Calculated properties

| Compound | Space group | Case | Functional | Remark | Result |
|---|---|---|---|---|---|
| Mg5CrRh6 | Immm | - | r²SCAN | - | E_f -0.43 eV atom⁻¹ |
| Co3Ni2 | R-3m | - | r²SCAN with spin–orbit coupling | - | Ni orbital moment for magnetization along the c axis 0.048 Bohr magnetons; orbital moment per Ni atom (M ∥ a) 0.045 Bohr magnetons |
| IrSbTe0.25S0.75 | P2_13 | random alloy | r²SCAN | - | ΔE_mix 43.0 meV atom⁻¹; ΔH_mix/[x(1 − x)] 0.688 eV per shared site; crystallographic density Dx 10.41 g/cc; deviation from Vegard's law, (V − V_Vegard)/V_Vegard 0.6 % |
| Ti3TaAl2C2 | P3m1 | - | r²SCAN | - | plasma frequency ωp 3.3 eV; vF,rms 0.42 ×10⁶ m/s; electronic density of states N(EF) for both spin directions 0.32 per eV per atom; electron–phonon coupling constant λ 0.19; transport electron-phonon coupling constant 0.21; phonon energy ħω where cumulative λtr(ω) reaches λtr/2 32 meV |
| ThV2Si2N | P4/mmm | (101) facet | r²SCAN | - | γ_surf 1.78 J m⁻² |
| BaNb2F11 | Ibam | - | HSE | - | calculated band gap in one spin channel 7.10 eV |
| BaZn2V2O8 | P-3 | (0001) facet, outermost layer O, subsurface Zn, from the bulk band edges | r²SCAN | - | surface electron affinity 4.92 eV |
| Ti4TaCo3 | P4/mmm | -0.8% uniaxial strain parallel to [110] | EAM (force field) | without LO-TO splitting | highest-frequency Γ mode without LO–TO splitting 265 cm-1 |